First-principles data

[DFT (PBEsol)] Ni2SeTe (No. 115): cell volume V (4 atoms) = 79.70 Å³, volume per atom = 19.92 Å³
[MACE-MPA-0 (machine-learned potential)] CoPtGeSi (Pmn21): cell volume V (Z = 2) = 114.3 Å³, volume per atom = 14.29 Å³
[DFT (PBEsol)] SnC2 (No. 205): cell volume V = 155.2 Å³, number of atoms in the cell = 12
[PW91] CsLuS2 (No. 194): cell volume V = 222.6 Å³, number of atoms in the cell = 8, volume per atom = 27.82 Å³
[r²SCAN+rVV10] LiGa3SnP4 (No. 156): cell volume V (Z = 1) = 191.2 Å³
[SCAN] ScInAl2N4 (P-4m2): cell volume V = 100.3 Å³, number of formula units Z = 1, volume per atom = 12.54 Å³
[r²SCAN+rVV10] WSSe (No. 164): cell volume V = 116.0 Å³, number of formula units Z = 2
[r2SCAN meta-GGA] Pd2Be (No. 139): cell volume V (Z = 2) = 74.22 Å³, volume per atom = 12.37 Å³
[AM05] niobium mononitride (No. 186): cell volume V = 52.25 Å³, number of formula units Z = 2
[DFT (PBE)] Sr2CdP2 (No. 72): cell volume V = 551.8 Å³, number of atoms in the cell = 20, volume per atom = 27.59 Å³
[DFT (PBE)] Pd3Cu3Sn2 (No. 166): cell volume V (hexagonal axes, Z = 3) = 378.4 Å³
[HSE06 hybrid DFT] LaPdSn (No. 194): cell volume V = 149.8 Å³, number of formula units Z = 2